First-principles data

Compound	Space group	Functional	Result
hexagonal Ba2PdAl3	P63/mmc	DFT (r2SCAN)	interband contribution to ε2 at 0.5 eV 33; interband contribution to ε2 at 0.75 eV 27; interband contribution to ε2 at 1 eV 24; interband contribution to ε2 at 1.25 eV 23; interband contribution to ε2 at 1.5 eV 17; interband contribution to ε2 at 2 eV 15
monoclinic Sr3Pd4Zn2	C2/m	DFT (r2SCAN)	interband contribution to ε2 at 0.5 eV 73; interband contribution to ε2 at 0.75 eV 39; interband contribution to ε2 at 1 eV 22; interband contribution to ε2 at 1.25 eV 15; interband contribution to ε2 at 1.5 eV 11; interband contribution to ε2 at 2 eV 8.6
TiNb2Ir5	Pbam	DFT (r2SCAN)	interband contribution to ε2 at 3 eV 30; interband contribution to ε2 at 5 eV 14
hexagonal Zn2In3	P63/mmc	DFT (r2SCAN)	interband contribution to ε2 at 0.5 eV 154; interband contribution to ε2 at 0.75 eV 91; interband contribution to ε2 at 1 eV 77; interband contribution to ε2 at 1.25 eV 68; interband contribution to ε2 at 1.5 eV 48; interband contribution to ε2 at 2 eV 21